{"compound": "lithium hydride", "space_group": "Fm-3m", "method": "PBE+D3", "conventional cell volume (Z = 4) [Å³]": 59.91, "volume per atom [Å³]": 7.489}
{"compound": "YSc2InN4", "space_group": "I4/mmm", "method": "PBEsol", "unit cell volume [Å³]": 197.8, "number of atoms in the cell": 16}
{"compound": "InGa2B3As2P4", "space_group": "P1", "method": "PBEsol", "cell volume (Z = 1) [Å³]": 205.3, "volume per atom [Å³]": 17.11}
{"compound": "Ni2AuCu3", "space_group": "P4/mmm", "method": "OFR2", "unit cell volume [Å³]": 71.66, "number of formula units Z": 1}
{"compound": "La3Ga4", "space_group": "Immm", "method": "r²SCAN+rVV10", "unit-cell volume (Z = 2) [Å³]": 363.3}
{"compound": "Li2InCl3", "space_group": "Immm", "method": "r2SCAN", "unit cell volume [Å³]": 268.2, "number of atoms in the cell": 12}
{"compound": "Ca15OsO16", "space_group": "Im-3m", "method": "r2SCAN", "unit-cell volume [Å³]": 857.0, "number of formula units Z": 2}
{"compound": "mixed-valence perovskite CsAuI3", "method": "SCAN", "cell volume V [Å³]": 834.4, "number of formula units Z": 4}